Computed values

Calculations on TaCo<sub>3</sub>B<sub>2</sub> (Imma) with r2SCAN yield a volume of 9.6 Å³ per atom.